Simulation summary

defect chalcopyrite mercury selenogallate (I4̄, tetragonal) | MACE-MPA-0 (machine-learned potential) | volume of the conventional unit cell: 383.9 Å³ | number of atoms in the cell: 14
BaCaIn₂Al₂Te₈ (P422, tetragonal) | r2SCAN | volume of the conventional unit cell (14 atoms): 503.2 Å³ | volume per atom: 35.95 Å³
Sn₃PtS₈ (R3̄m, rhombohedral) | PET-OMat-S (machine-learned potential) | volume of the conventional unit cell (hexagonal axes, 36 atoms): 852.8 Å³
SrCaZrTiO6 (Pmm2) | rigid-ion Morse (force field) | volume of the conventional unit cell: 129.7 Å³ | number of formula units Z: 1
Y₂TaNbO₈ (P1̄, triclinic) | PBEsol | volume of the conventional unit cell: 155.6 Å³ | number of formula units Z: 1
SrCaY₂Au₄Zn₄ (C2/m, monoclinic) | SG4 | volume of the conventional unit cell (24 atoms): 518.6 Å³
Pd2Si (P-62m) | r2SCAN | volume of the conventional unit cell (9 atoms): 127.0 Å³
Hf₃Pd (P4/mmm, tetragonal) | LAK | volume of the conventional unit cell: 83.69 Å³ | number of formula units Z: 1